{"compound": "Sr2AuSn", "space_group": "P2_1/m, no. 11", "method": "DFT-r2SCAN", "energy above the hull (EAH) [meV per atom]": 54, "cohesive energy of the solid [eV atom⁻¹]": 3.32, "total DOS at the Fermi energy [per eV per atom]": 0.56, "Sommerfeld parameter γ from the bare DOS at EF [mJ/(mol K²)]": 5.32, "theoretical density [g/cm³]": 6.29, "formation enthalpy with spin-orbit coupling [eV atom⁻¹]": -0.759}
{"compound": "Fe2Pt3Au", "space_group": "P4/mmm, no. 123", "method": "DFT-r2SCAN", "energy above the hull (EAH) [meV per atom]": 31, "cohesive energy of the solid [eV atom⁻¹]": 5.20, "total DOS at the Fermi energy [per eV per atom]": 0.66, "Sommerfeld parameter γ from the bare DOS at EF [mJ/(mol K²)]": 9.30, "theoretical density [g/cm³]": 16.75, "formation enthalpy with spin-orbit coupling [eV atom⁻¹]": -0.223}
{"compound": "CoP", "space_group": "Cmc2_1, no. 36", "method": "DFT-r2SCAN", "energy above the hull (EAH) [meV per atom]": 42, "cohesive energy of the solid [eV atom⁻¹]": 4.52, "total DOS at the Fermi energy [per eV per atom]": 0.41, "Sommerfeld parameter γ from the bare DOS at EF [mJ/(mol K²)]": 1.96, "theoretical density [g/cm³]": 6.41, "expt.": "CoP (MnP type, Pnma): density 6.24 g/cm³"}
{"compound": "La2FeGaO6", "space_group": "P21/c", "method": "r2SCAN+U", "constant-volume heat capacity at 50 K [J/(mol K)]": 33, "constant-volume heat capacity at 100 K [J/(mol K)]": 89, "constant-volume heat capacity at 200 K [J/(mol K)]": 167, "constant-volume heat capacity at 298 K [J/(mol K)]": 203, "constant-volume heat capacity at 600 K [J/(mol K)]": 236, "constant-volume heat capacity at 1000 K [J/(mol K)]": 244}